Calculated properties

formula, space group, method, result
LaYAlGe, "Amm2, no. 38", r2SCAN, La local moment 0.10 Bohr magnetons; Y local moment 0.12 Bohr magnetons
CdMnCr4S8, "F-43m, no. 216", r2SCAN, Mn local moment -4.14 Bohr magnetons; Cr local moment 2.74 Bohr magnetons
K2TlUCl8, "P2/m, no. 10", r2SCAN+U, U local moment 1.13 Bohr magnetons
GdPdSbO6, "P312, no. 149", r2SCAN, Gd local moment 6.87 Bohr magnetons
BiAmO2Cl2, "P4mm, no. 99", r2SCAN, Am local moment 5.47 Bohr magnetons
Fr2NaCeI6, "Fm-3m, no. 225", r2SCAN+U, Ce local moment 1.03 Bohr magnetons
Rb3Li2CuF9, "P-3m1, no. 164", r2SCAN, Cu local moment 0.80 Bohr magnetons
Mn6Co5Ni, "Immm, no. 71", r2SCAN, Ni local moment 0.90 Bohr magnetons
AgCu2PdCl6, "P-1, no. 2", r2SCAN+U+rVV10, Pd local moment 0.66 Bohr magnetons
W5MoCr4, "P4/mmm, no. 123", r2SCAN, Mo local moment 0.06 Bohr magnetons
Cu5PuBr12, "C2/m, no. 12", r2SCAN+U+rVV10, Pu local moment 4.22 Bohr magnetons
RbAmO2, R-3m, r2SCAN, Am local moment 5.47 Bohr magnetons; O local moment -0.06 Bohr magnetons